Cu3Au3Nb2Se8 (R3m), temperature: 300 / Boltzmann equation in PET-MAD, on a structure that the potential relaxed and DFT didn't / average phonon linewidth-to-frequency ratio at room temperature from the Boltzmann transport equation with a machine-learned interatomic potential 8.13 %
monoclinic AgCdInPo3 (Cm, no. 8), temperature: 300 / Boltzmann equation in PET-MAD, on a structure that the potential relaxed and DFT didn't / average phonon linewidth-to-frequency ratio at room temperature from the Boltzmann transport equation with a machine-learned interatomic potential 3.01 % / off-diagonal fraction κ_OD/κ_L at room temperature (phonon Boltzmann transport, MLFF) 2.67 % / four-phonon scattering rate normalized to the total rate for heat-carrying phonons at room temperature (BTE with MLP force constants) 33.5 % / Λ_50 at room temperature (phonon BTE, MLIP) 52.4 nm
monoclinic Ba3Sc2Te4S2 (C2/c, no. 15), temperature: 300 / Boltzmann equation in PET-MAD, on a structure that the potential relaxed and DFT didn't / average phonon linewidth-to-frequency ratio at room temperature from the Boltzmann transport equation with a machine-learned interatomic potential 10.20 %